{"compound": "cesium lanthanum telluride (CsLaTe4)", "space_group": "P4/nbm, no. 125", "method": "r2SCAN+rVV10", "unit cell volume [Å³]": 469.7, "number of formula units Z": 2}
{"compound": "InZrS2", "space_group": "P-6m2", "method": "r²SCAN", "unit cell volume [Å³]": 95.72, "number of formula units Z": 1}
{"compound": "Al3 B1 N6 Sc2", "space_group": "P3m1, no. 156", "method": "GGA-PBE", "unit cell volume [Å³]": 134.4, "number of formula units Z": 1}
{"compound": "strontium titanate (SrTiO3)", "space_group": "R3c, no. 161", "method": "MACE-MPA-0+D3(BJ) (machine-learned potential)", "unit cell volume (hexagonal axes) [Å³]": 361.5, "number of atoms in the cell": 30}
{"compound": "wurtzite gallium nitride", "method": "PBE+D3", "unit cell volume [Å³]": 46.29, "number of atoms in the cell": 4}
{"compound": "defect chalcopyrite cadmium gallium selenide", "method": "r2SCAN+rVV10", "unit cell volume (14 atoms) [Å³]": 358.1}
{"compound": "silver zinc lead oxide (Ag2ZnPbO4)", "space_group": "I-4, no. 82", "method": "GAM", "remark": "doubtful: it relaxed to a cell whose proportions differ from the given one's by over 8%", "unit cell volume [Å³]": 273.4, "number of atoms in the cell": 16}
{"compound": "calcium lead manganese selenide (CaPbMnSe3)", "space_group": "Cmcm, no. 63", "method": "r2SCAN+rVV10", "unit cell volume [Å³]": 622.8, "number of atoms in the cell": 24}
{"compound": "Fe3Co2", "space_group": "Fmmm", "method": "GGA-PBEsol", "unit cell volume (20 atoms) [Å³]": 219.5}
{"compound": "Cd3PtGa3Ge2", "space_group": "P-62m", "method": "r²SCAN", "unit cell volume [Å³]": 171.7, "number of formula units Z": 1}
{"compound": "cesium potassium copper fluoride (Cs2KCuF6)", "space_group": "Fm-3m, no. 225", "method": "r²SCAN", "unit cell volume [Å³]": 716.3, "number of atoms in the cell": 40, "volume per atom [Å³]": 17.91}
{"compound": "Ti2SiGe", "space_group": "C2/m", "method": "GGA-PBE", "unit cell volume [Å³]": 123.7, "number of atoms in the cell": 8}
{"compound": "RbFeN", "space_group": "P4/nmm", "method": "r2SCAN+rVV10", "unit cell volume (Z = 2) [Å³]": 128.1, "volume per atom [Å³]": 21.35}
{"compound": "As6 Ga1 In6 Sb1", "space_group": "R3m, no. 160", "method": "GGA-PBEsol", "unit cell volume (hexagonal axes, Z = 3) [Å³]": 1189}
{"compound": "Ti2TaFe intermetallic", "space_group": "I4/mmm, no. 139", "method": "GGA-PBEsol", "remark": "doubtful: it relaxed to a cell whose proportions differ from the given one's by over 8%", "unit cell volume [Å³]": 236.9, "number of atoms in the cell": 16}
{"compound": "sodium beryllium phosphide (NaBeP)", "space_group": "P-6m2, no. 187", "method": "PET-OMAD-S (machine-learned potential)", "unit cell volume [Å³]": 51.45, "number of formula units Z": 1}
{"compound": "Cd1 Cs1 O4 Rb1 Zn2", "space_group": "Cm, no. 8", "method": "HSE", "unit cell volume (18 atoms) [Å³]": 308.0}
{"compound": "TaPt2Ni intermetallic", "space_group": "Pmmn, no. 59", "method": "r²SCAN", "unit cell volume (8 atoms) [Å³]": 115.8, "volume per atom [Å³]": 14.47}
{"compound": "Li2La2Ti3O10", "space_group": "I4/mmm", "method": "GGA-PBEsol", "unit cell volume (34 atoms) [Å³]": 386.4}
{"compound": "Ag10Au2In3Ga intermetallic", "space_group": "Pmmm, no. 47", "method": "r²SCAN", "unit cell volume [Å³]": 288.8, "number of formula units Z": 1}
{"compound": "Au3In(CN)6", "space_group": "P-31m", "method": "r2SCANh", "unit cell volume [Å³]": 320.6, "number of formula units Z": 1}
{"compound": "Dy1 O6 Sb1 Ti1", "space_group": "P312, no. 149", "method": "r²SCAN", "unit cell volume [Å³]": 112.2, "number of atoms in the cell": 9, "volume per atom [Å³]": 12.47}
{"compound": "Na2Au intermetallic", "space_group": "I4/mcm, no. 140", "method": "r²SCAN", "unit cell volume (12 atoms) [Å³]": 299.2}
{"compound": "matteuccite (NaHSO4·H2O)", "method": "GGA-PBE", "unit cell volume [Å³]": 457.2, "number of atoms in the cell": 40}
{"compound": "PbHgSe2", "space_group": "P-4m2", "method": "GGA-PBE", "unit cell volume [Å³]": 143.0, "number of formula units Z": 1}
{"compound": "lanthanum silver oxide (La3AgO5)", "space_group": "P3m1, no. 156", "method": "r²SCAN", "unit cell volume (72 atoms) [Å³]": 1290, "volume per atom [Å³]": 17.92}
{"compound": "B19 VPt", "space_group": "Pmma, no. 51", "method": "optB88-vdW", "unit cell volume [Å³]": 57.17, "number of atoms in the cell": 4}
{"compound": "Hf4PtPd intermetallic", "space_group": "P4/mmm, no. 123", "method": "SOGGA", "unit cell volume [Å³]": 111.7, "number of atoms in the cell": 6}
{"compound": "ScZr2Bi intermetallic", "space_group": "Cmcm, no. 63", "method": "r2SCAN+rVV10", "unit cell volume (Z = 4) [Å³]": 385.6}
{"compound": "magnesium copper oxide (Mg2Cu3O5)", "space_group": "I-4m2, no. 119", "method": "GGA-PBEsol", "unit cell volume [Å³]": 228.2, "number of formula units Z": 2}
{"compound": "strontium copper oxide (SrCuO2)", "space_group": "Cmmm, no. 65", "method": "r²SCAN", "unit cell volume (16 atoms) [Å³]": 226.2, "volume per atom [Å³]": 14.14}
{"compound": "yttrium niobate (YNbO4)", "space_group": "I41/amd, no. 141", "method": "PET-MAD-S 1.6 (machine-learned potential)", "unit cell volume [Å³]": 349.2, "number of atoms in the cell": 24}